## strontium yttrium fluoride SrYF$_5$ [C2/c, No. 15], point defect Li$_{Sr}$
r²SCAN with HSE06 band edges results
remark: further charges may be stable
PL band width W(300 K) for electron capture by the 0 state: 1.07 eV

## C (0001) (P6$_3$/mmc)/CoGa$_3$ (111) (P4$_2$/mnm) junction
r²SCAN+rVV10 results
work of interfacial separation: 0.35 J m-2
minimum interfacial distance: 3.23 Å
Φ(C) − Φ(CoGa$_3$): -0.37 eV

## ordered IrI2.5Br0.5 [Cm]
LDA results
average volume per atom: 30.2 Å³/atom

## ZnGa2Se4 [P-42m], N on Se's site
r²SCAN with HSE06 band edges results
remark: further charges may be stable
zero-phonon line (ZPL) for electron capture at q = 0: 1.32 eV
Franck–Condon shift for electron capture at charge 0: 0.41 eV
mean phonon energy E$_{ph}$ for capture of an electron by the 0 charge state: 31 meV
lower bound to the Huang-Rhys S factor for electron capture at a centre in charge state 0: 13.5
classical NMP barrier (e⁻ capture, initial charge state 0): 0.49 eV
emission peak energy for radiative electron capture in charge state 0: 0.90 eV

## Rh$_4$As$_4$Te$_3$Se [R3, No. 146]
PET-OMAD-S (machine-learned potential) results
ΔH$_f$: -0.51 eV per atom

## sodium rhodium vanadium selenide Na$_3$Rh$_2$VSe$_6$ [C2/m, No. 12]
r2SCAN results
d$_{NN}$(Rh–Se): 2.53 Å
d$_{NN}$(V–Se): 2.59 Å
d$_{NN}$(Na–Se): 2.93 Å

## In$_3$Hf gate electrode on a-HfSiO$_4$
r2SCAN results
remark: a learned potential made the glass; this method failed a lab check: effective work function on HfO₂
WF_eff: 4.269 eV

## titanium vanadium antimonide TiVSb [Pmmn, No. 59]
r2SCAN results
crystal density: 6.82 g/cm³

## GeSeS [P2$_1$/c, No. 14]
r²SCAN+rVV10 results
m*$_e$ (∥ layers): 0.91 m_0
electron density-of-states effective mass: 1.1 m_0
N$_c$ at 300 K: 2.8e+19 cm⁻³
energy of the next conduction band above the lowest one: 0.09 eV
effective hole mass: 1.1 m_0
hole eff. mass (in-plane): 0.87 m_0

## Cu4Au [Immm]
r2SCAN results
Re(ε) at 633 nm: -11
imaginary dielectric function ε$_2$(633 nm): 9.5

## KTlO2 [P63/mmc]
AK13 results
mean clamped-ion dielectric constant: 4.218
orientationally averaged refractive index in the long-wavelength limit: 2.054

## barium copper antimonide BaCu$_2$Sb$_2$ [I4/mmm, No. 139]
r2SCAN results
EFG tensor eigenvalue V$_{zz}$ for Ba: 0.42 ×10²¹ V/m²
asymmetry parameter of the electric field gradient at Ba: 0.00
Ba quadrupolar coupling constant C$_Q$ (absolute value): 2.37 MHz
highest nuclear quadrupole resonance frequency of barium: 1.19 MHz
EFG tensor eigenvalue V$_{zz}$ for Cu: -0.64 ×10²¹ V/m²
asymmetry parameter of the electric field gradient at Cu: 0.00

## thallium bismuth selenide TlBiSe$_2$ [R-3m, No. 166]
r²SCAN+rVV10 results
electron occupation of the 4p subshell per selenium atom: 4.5
occupied Se 4p band centre relative to the VBM: -2.60 eV

## HfSn$_2$ intermetallic [Cmcm, No. 63]
r2SCAN results
nearest-neighbour Sn–Sn distance: 2.94 Å
d$_{NN}$(Hf–Sn): 3.00 Å

## thorium arsenide Th$_3$As$_4$ [I-43d, No. 220], neutral point defect V$_{Th}$, under thorium-rich conditions
r²SCAN+rVV10 results
ΔE$_f$: 6.95 eV

## Na$_2$SO$_4$ [Pnma, No. 62]
r2SCAN results
electron effective mass: 0.53 m_0

## yttrium gold antimonide Y$_5$Au$_2$Sb [I4/mcm, No. 140]
r2SCAN results
average Bader volume per Y atom: 18.8 Å^3
average Bader volume per Au atom: 35.9 Å^3
average Bader volume per Sb atom: 44.1 Å^3

## CuZnGePN$_4$ [I-4, No. 82]
HSE06 results
theoretical minimum direct band gap: 3.32 eV
theoretical band-gap energy (incl. SOC): 2.59 eV
crystal density: 5.74 g/cm³
energy above the convex hull of competing phases: 21 meV atom⁻¹

## indium tin tungsten oxide glass (In$_{0.42}$Sn$_{0.4}$W$_{0.18}$O$_{1.97}$)
r²SCAN+rVV10 results
remark: a learned potential made the glass
glass-limit thermal conductivity at 300 K from Cahill's formula: 0.85 W/m·K
high-temperature minimum thermal conductivity (Cahill model): 0.93 W/m·K
longitudinal sound speed c$_L$: 4.61 km s⁻¹
transverse sound speed c$_T$: 2.40 km s⁻¹

## NaTmS$_2$ (10-14) (R-3m)/SrTiO$_3$ (100) (Pm-3m) junction
r²SCAN+rVV10 results
work of interfacial separation: 1.75 J m-2
minimum interfacial distance: 2.38 Å
interface dipole potential step ΔV: 0.421 eV

## Te-Ge glass (16 at.% Ge, balance Te)
a learned potential results
density (d): 5.464 g/cm³
number density: 27.698 atoms/nm³
average coordination number: 2.568

## SrCa$_2$LaNi intermetallic [P4/mmm, No. 123]
HSE06 results
ΔH$_f$: -0.09 eV per atom

## Sn2O(CN2) [Pccn], (001) surface, ending in half a plane of O over N
r2SCAN results
direction-averaged surface stress (tensile positive): -0.2 N/m

## Y$_2$CuGa$_3$ intermetallic [P3m1, No. 156]
r2SCAN results
electron-phonon coupling strength: 0.18
relative contribution of the three lowest phonon branches to λ: 25 %
critical temperature for superconductivity: 0.00 K
anisotropic T$_c$: 0.00 K
electronic heat capacity coefficient renormalised by electron-phonon coupling: 3.1 mJ/(K² mol of formula units)
total DOS at the Fermi level (both spins): 0.19 per eV per atom